DFT results

[MACE-MPA-0 (machine-learned potential)] Ba3Ti2Te6 (I4/mmm): unit-cell volume = 804.6 Å³, number of formula units Z = 2, volume per atom = 36.57 Å³
[r²SCAN] pyrochlore Dy₂Mo₂O₇: cell volume V (88 atoms) = 1079 Å³
[GGA-PBEsol] Au4 Ca1 P2 (Cmmm): unit cell volume = 250.1 Å³, number of formula units Z = 2
[r²SCAN] 1T-ZrS2 (P-3m1): unit-cell volume (Z = 1) = 72.00 Å³, volume per atom = 24.00 Å³
[r²SCAN] lithium calcium silicate (I4̄2m): unit cell volume = 163.7 Å³, number of atoms in the cell = 16, volume per atom = 10.23 Å³
[r²SCAN] Ba2Rh2Cu (Immm): unit-cell volume (10 atoms) = 238.3 Å³
[PET-OMat-S (machine-learned potential)] Al1 Mn2 W1 (Fm3̄m): unit-cell volume (16 atoms) = 206.1 Å³, volume per atom = 12.88 Å³
[PBEsol+D3] As1 Au2 Ga1 Se4 (I4̄): volume of the conventional unit cell = 411.2 Å³, number of atoms in the cell = 16
[HSE] TiNb2Fe2Pd (I4mm): cell volume V (24 atoms) = 342.0 Å³
[r²SCAN] Au1 Mg5 Zn2 (I4/mcm): cell volume = 609.3 Å³, number of formula units Z = 4, volume per atom = 19.04 Å³
[r²SCAN+rVV10] Ga3 O4 (Fd3̄m): cell volume = 606.7 Å³, number of atoms in the cell = 56
[r²SCAN+rVV10] Cs1 Ge2 Te3 Tl1 (P2₁3): unit-cell volume (Z = 4) = 1063 Å³
[r²SCAN+rVV10] In3 Mo1 S2 (P6̄m2): unit cell volume = 132.9 Å³, number of atoms in the cell = 6
[r²SCAN] Nb3 O10 Pb2 Tl1 (C2/m): unit cell volume (Z = 8) = 1821 Å³
[PET-MAD-S 1.6 (machine-learned potential)] La1 O8 V2 Y1 (I4̄m2): conventional cell volume (24 atoms) = 342.0 Å³
[r²SCAN+rVV10] Cu1 Ru2 (I4/mmm): unit cell volume (6 atoms) = 77.44 Å³
[PET-OMat-S (machine-learned potential)] MnP-type nickel germanide: unit-cell volume (Z = 4) = 109.1 Å³
[GGA-PBEsol] Bi1 Cu4 In1 (P6̄m2): unit cell volume (6 atoms) = 97.37 Å³, volume per atom = 16.23 Å³
[MACE-MPA-0 (machine-learned potential)] Nb4 O15 Pb2 Sr3 (P3m1): unit cell volume = 338.5 Å³, number of formula units Z = 1
[MACE-MPA-0 (machine-learned potential)] ordered Mg₀.₂₅Cd₀.₂₅Hg₀.₅S (P3m1): cell volume = 414.3 Å³, number of atoms in the cell = 16
[r²SCAN] Ba4 In1 Sr3 (P4/mmm): volume of the unit cell (Z = 1) = 450.6 Å³
[GGA-PBEsol] Al4 Lu2 Ni1 Si2 (I4/mmm): unit-cell volume (18 atoms) = 305.0 Å³, volume per atom = 16.95 Å³
[GGA-PBEsol] hexagonal lanthanum oxide (P3̄m1): unit cell volume = 79.70 Å³, number of atoms in the cell = 5, volume per atom = 15.94 Å³
[r²SCAN] Be1 Mg1 Se2 (Pna2₁): conventional cell volume = 341.8 Å³, number of formula units Z = 4